Simulation summary

Task: estimate the PBEsol result for Sc2Cu2S2TeSe [Cm].
Answer: lowest optical-branch frequency at the BZ center (negative for an imaginary mode) 70.06 cm-1

Task: estimate the PET-MAD-S 1.6 (machine-learned potential) result for Re$_{3}$Si$_{4}$ [I4/mmm] (pressure: 8 GPa).
Answer: lowest optical-branch frequency at the BZ center (negative for an imaginary mode) 87.90 cm-1

Task: estimate the vdW-DF-C09 result for CaAu2Se2 [P-3m1] (on the lattice of CaAg2Se2).
Answer: lowest optical-branch frequency at the BZ center (negative for an imaginary mode) -32.01 cm-1

Q: What does PBEsol give for Pd$_{3}$InC [Pm$\bar{3}$m]?
A: The lowest optical-branch frequency at the BZ center (negative for an imaginary mode) is 68.43 cm-1.

Q: What does HSEsol give for LaPdZn$_{2}$Al [Imm2]?
A: The lowest optical-branch frequency at the BZ center (negative for an imaginary mode) is 77.96 cm-1.

Task: estimate the PBEsol result for GeSi$_{8}$C [R3m].
Answer: lowest optical-branch frequency at the BZ center (negative for an imaginary mode) 68.16 cm-1

Task: estimate the r²SCAN result for Cd$_{4}$HgSeTe$_{4}$ [I$\bar{4}$] (uniaxial strain ∥ [110]: -2.4%).
Answer: lowest optical-branch frequency at the BZ center (negative for an imaginary mode) 31.34 cm-1

Q: What does HSE12s give for ZrPdAuSn [F$\bar{4}$3m]?
A: The lowest optical-branch frequency at the BZ center (negative for an imaginary mode) is 84.82 cm-1.

Task: estimate the r²SCAN result for MgCd2ZnSe4 [P-42m].
Answer: lowest optical-branch frequency at the BZ center (negative for an imaginary mode) 44.26 cm-1

Task: estimate the r²SCAN result for Ag$_{2}$CdVS$_{2}$Te$_{2}$ [Fmm2].
Answer: lowest optical-branch frequency at the BZ center (negative for an imaginary mode) 35.76 cm-1

Task: estimate the r²SCAN result for Na2TaBiO6 [R3] (-1.6% biaxial strain in the (0001) plane).
Answer: lowest optical-branch frequency at the BZ center (negative for an imaginary mode) 107.6 cm-1, direction-averaged optical dielectric constant 5.008, mean long-wavelength refractive index 2.238 and birefringence (n$_{e}$ − n$_{o}$) 0.054

Q: What does PET-MAD-S 1.6+D3(BJ) (machine-learned potential) give for SrIn2S4 [I422]?
A: The lowest optical-branch frequency at the BZ center (negative for an imaginary mode) is 59.39 cm-1.

Q: What does PBEsol give for Ti2Mo2Ru [I4/mmm]?
A: The lowest optical-branch frequency at the BZ center (negative for an imaginary mode) is 127.1 cm-1.

Task: estimate the PET-OMat-S (machine-learned potential) result for Cu$_{2}$GeS$_{4}$ [I$\bar{4}$2m].
Answer: lowest optical-branch frequency at the BZ center (negative for an imaginary mode) 99.05 cm-1

Q: What does N12 give for KNa$_{4}$CuO$_{2}$Se [P4/mmm]?
A: The lowest optical-branch frequency at the BZ center (negative for an imaginary mode) is -64.46 cm-1, the direction-averaged optical dielectric constant is 3.494, the mean long-wavelength refractive index is 1.869 and the birefringence (n$_{e}$ − n$_{o}$) is 0.032.

Task: estimate the PET-OMAD-S (machine-learned potential) result for TaPd2Al [P63/mmc].
Answer: lowest optical-branch frequency at the BZ center (negative for an imaginary mode) 81.33 cm-1